compound, space group, theory, result
Sr3RhGa3, C2/m, DFT-r2SCAN, states at the Fermi level per eV per atom of its element (Sr 4d) 0.54; states at the Fermi level per eV per atom of its element (Rh 4d) 0.52; states at the Fermi level per eV per atom of its element (Ga 4s) 0.037; states at the Fermi level per eV per atom of its element (Ga 4p) 0.83
orthorhombic Ba3BiAs, Cmmm, r²SCAN+rVV10, states at the Fermi level per eV per atom of its element (Ba 5d) 0.008; states at the Fermi level per eV per atom of its element (Bi 6s) 0.003; states at the Fermi level per eV per atom of its element (Bi 6p) 0.023; states at the Fermi level per eV per atom of its element (As 4s) 0.00; states at the Fermi level per eV per atom of its element (As 4p) 0.008
monoclinic Sr2Ca2MnFe3O12, Pm, r²SCAN+U, states at the Fermi level per eV per atom of its element (Sr 4d) 0.003; states at the Fermi level per eV per atom of its element (Ca 3d) 0.004; states at the Fermi level per eV per atom of its element (Mn 3d) 0.093; states at the Fermi level per eV per atom of its element (Fe 3d) 0.13; states at the Fermi level per eV per atom of its element (O 2p) 0.14
monoclinic MgHfNb2N4, P2/m, DFT-r2SCAN, states at the Fermi level per eV per atom of its element (Hf 5d) 0.19; states at the Fermi level per eV per atom of its element (Nb 4d) 0.95; states at the Fermi level per eV per atom of its element (N 2p) 0.14
orthorhombic Sc5TiCu6, Immm, DFT-r2SCAN, states at the Fermi level per eV per atom of its element (Sc 3d) 0.72; states at the Fermi level per eV per atom of its element (Ti 3d) 1.37; states at the Fermi level per eV per atom of its element (Cu 3d) 0.10
monoclinic Y8IrIn2, C2/m, DFT-r2SCAN, states at the Fermi level per eV per atom of its element (Y 4d) 0.82; states at the Fermi level per eV per atom of its element (Ir 5d) 0.25; states at the Fermi level per eV per atom of its element (In 5s) 0.008; states at the Fermi level per eV per atom of its element (In 5p) 0.26
tetragonal W2MnRh9, P4/mmm, DFT-r2SCAN, states at the Fermi level per eV per atom of its element (W 5d) 0.29; states at the Fermi level per eV per atom of its element (Mn 3d) 0.29; states at the Fermi level per eV per atom of its element (Rh 4d) 0.56
monoclinic Li6Sb2S7, C2/m, DFT-r2SCAN, states at the Fermi level per eV per atom of its element (Sb 5s) 0.10; states at the Fermi level per eV per atom of its element (Sb 5p) 0.044; states at the Fermi level per eV per atom of its element (S 3p) 0.082
tetragonal Cr2CoIr9, P4/mmm, DFT-r2SCAN, states at the Fermi level per eV per atom of its element (Cr 3d) 0.81; states at the Fermi level per eV per atom of its element (Co 3d) 1.12; states at the Fermi level per eV per atom of its element (Ir 5d) 0.76
orthorhombic EuCu2, Imma, DFT-r2SCAN, states at the Fermi level per eV per atom of its element (Eu 5d) 0.57; states at the Fermi level per eV per atom of its element (Eu 4f) 0.45; states at the Fermi level per eV per atom of its element (Cu 3d) 0.058
monoclinic La4OsPtBr2, P2/m, r²SCAN+rVV10, states at the Fermi level per eV per atom of its element (La 5d) 0.41; states at the Fermi level per eV per atom of its element (La 4f) 0.044; states at the Fermi level per eV per atom of its element (Os 5d) 0.058; states at the Fermi level per eV per atom of its element (Pt 5d) 0.030; states at the Fermi level per eV per atom of its element (Br 4p) 0.019
orthorhombic Sc5Zr3, Pmm2, DFT-r2SCAN, states at the Fermi level per eV per atom of its element (Sc 3d) 0.78; states at the Fermi level per eV per atom of its element (Zr 4d) 0.86
tetragonal SrLa3V4O16, P-4m2, DFT-r2SCAN, states at the Fermi level per eV per atom of its element (Sr 4d) 0.015; states at the Fermi level per eV per atom of its element (La 5d) 0.012; states at the Fermi level per eV per atom of its element (La 4f) 0.019; states at the Fermi level per eV per atom of its element (V 3d) 0.006; states at the Fermi level per eV per atom of its element (O 2p) 0.57
monoclinic AgV4S8, C2/m, DFT-r2SCAN, states at the Fermi level per eV per atom of its element (Ag 4d) 0.14; states at the Fermi level per eV per atom of its element (V 3d) 0.22; states at the Fermi level per eV per atom of its element (S 3p) 0.10
orthorhombic Ba3Ag2Zn9, Immm, DFT-r2SCAN, states at the Fermi level per eV per atom of its element (Ba 5d) 1.09; states at the Fermi level per eV per atom of its element (Ag 4d) 0.042; states at the Fermi level per eV per atom of its element (Zn 3d) 0.007
orthorhombic KNp2Se6, Immm, r²SCAN+rVV10, states at the Fermi level per eV per atom of its element (Np 6d) 0.078; states at the Fermi level per eV per atom of its element (Np 5f) 1.30; states at the Fermi level per eV per atom of its element (Se 4p) 0.13
monoclinic Th4GeAsS2, P2/m, r²SCAN+rVV10, states at the Fermi level per eV per atom of its element (Th 6d) 0.61; states at the Fermi level per eV per atom of its element (Th 5f) 0.38; states at the Fermi level per eV per atom of its element (Ge 4s) 0.002; states at the Fermi level per eV per atom of its element (Ge 4p) 0.13; states at the Fermi level per eV per atom of its element (As 4s) 0.002; states at the Fermi level per eV per atom of its element (As 4p) 0.067
hexagonal BaRhZn, P-6m2, DFT-r2SCAN, states at the Fermi level per eV per atom of its element (Ba 5d) 0.29; states at the Fermi level per eV per atom of its element (Rh 4d) 0.38; states at the Fermi level per eV per atom of its element (Zn 3d) 0.017
Y2ZrSi2, P4/mbm, DFT-r2SCAN, states at the Fermi level per eV per atom of its element (Y 4d) 0.54; states at the Fermi level per eV per atom of its element (Zr 4d) 0.81; states at the Fermi level per eV per atom of its element (Si 3p) 0.14
cubic copper(I) phosphate (Cu3PO4), P-43m, DFT-r2SCAN, states at the Fermi level per eV per atom of its element (Cu 3d) 0.21; states at the Fermi level per eV per atom of its element (P 3p) 0.002; states at the Fermi level per eV per atom of its element (O 2p) 0.040
tetragonal CoZn4, I4/m, DFT-r2SCAN, states at the Fermi level per eV per atom of its element (Co 3d) 0.18; states at the Fermi level per eV per atom of its element (Zn 3d) 0.004
rhombohedral Cs2Zn3RhF12, R-3m, DFT-r2SCAN, states at the Fermi level per eV per atom of its element (Zn 3d) 0.17; states at the Fermi level per eV per atom of its element (Rh 4d) 2.51; states at the Fermi level per eV per atom of its element (F 2p) 0.15
Nb2Ru3Sn, Cmmm, DFT-r2SCAN, states at the Fermi level per eV per atom of its element (Nb 4d) 1.13; states at the Fermi level per eV per atom of its element (Ru 4d) 0.79; states at the Fermi level per eV per atom of its element (Sn 5s) 0.15; states at the Fermi level per eV per atom of its element (Sn 5p) 0.14
MgPd2Pt, Fm-3m, DFT-r2SCAN, states at the Fermi level per eV per atom of its element (Pd 4d) 0.28; states at the Fermi level per eV per atom of its element (Pt 5d) 0.57
tetragonal Mg3AgSn2, P4/mmm, DFT-r2SCAN, states at the Fermi level per eV per atom of its element (Ag 4d) 0.035; states at the Fermi level per eV per atom of its element (Sn 5s) 0.076; states at the Fermi level per eV per atom of its element (Sn 5p) 0.44
CaTa4Se8, R-3m, DFT-r2SCAN, states at the Fermi level per eV per atom of its element (Ca 3d) 0.093; states at the Fermi level per eV per atom of its element (Ta 5d) 1.28; states at the Fermi level per eV per atom of its element (Se 4p) 0.16
Pt9Sn2Bi, P4/mmm, DFT-r2SCAN, states at the Fermi level per eV per atom of its element (Pt 5d) 0.26; states at the Fermi level per eV per atom of its element (Sn 5s) 0.017; states at the Fermi level per eV per atom of its element (Sn 5p) 0.18; states at the Fermi level per eV per atom of its element (Bi 6s) 0.10; states at the Fermi level per eV per atom of its element (Bi 6p) 0.43
CrRu4Al3, P4/mmm, DFT-r2SCAN, states at the Fermi level per eV per atom of its element (Cr 3d) 0.67; states at the Fermi level per eV per atom of its element (Ru 4d) 0.84; states at the Fermi level per eV per atom of its element (Al 3p) 0.15
orthorhombic CaCu2In4, Pnma, DFT-r2SCAN, states at the Fermi level per eV per atom of its element (Ca 3d) 0.30; states at the Fermi level per eV per atom of its element (Cu 3d) 0.070; states at the Fermi level per eV per atom of its element (In 5s) 0.074; states at the Fermi level per eV per atom of its element (In 5p) 0.32
Ta10Ga6C, P-31m, DFT-r2SCAN, states at the Fermi level per eV per atom of its element (Ta 5d) 0.78; states at the Fermi level per eV per atom of its element (Ga 4s) 0.010; states at the Fermi level per eV per atom of its element (Ga 4p) 0.11; states at the Fermi level per eV per atom of its element (C 2p) 0.033
monoclinic Ta6CrRu3, P21/m, DFT-r2SCAN, states at the Fermi level per eV per atom of its element (Ta 5d) 0.25; states at the Fermi level per eV per atom of its element (Cr 3d) 0.51; states at the Fermi level per eV per atom of its element (Ru 4d) 0.23
monoclinic CaAu11In, C2/m, DFT-r2SCAN, states at the Fermi level per eV per atom of its element (Ca 3d) 0.24; states at the Fermi level per eV per atom of its element (Au 5d) 0.080; states at the Fermi level per eV per atom of its element (In 5s) 0.091; states at the Fermi level per eV per atom of its element (In 5p) 0.47